Calculated properties

PdAg2Ga (Fmmm, orthorhombic) by HISS → cell volume (32 atoms) 524.1 Å³
Be2SeS (P63mc) by HSE → cell volume (8 atoms) 125.2 Å³
Mg4STe3 (Cm, monoclinic) by r²SCAN → cell volume 491.2 Å³, number of formula units Z 2
CaLaH5 (R3m, rhombohedral) by r2SCANh → cell volume (hexagonal axes, 21 atoms) 254.7 Å³, volume per atom 12.13 Å³
oxovanadium(V) phosphate (VPO5) (C2/m, monoclinic) by PET-OMat-S+D3(BJ) (machine-learned potential) → cell volume (Z = 4) 332.7 Å³
MoWGa4Sb2O16 (Immm, orthorhombic) by MACE-MPA-0 (machine-learned potential) → cell volume 540.0 Å³, number of formula units Z 2
In2NBr (R3m) by PBE+D3(BJ) → cell volume (hexagonal axes) 285.1 Å³, number of atoms in the cell 12
Cu2IrGa (Fm-3m) by GGA-PBEsol → cell volume (16 atoms) 204.7 Å³, volume per atom 12.79 Å³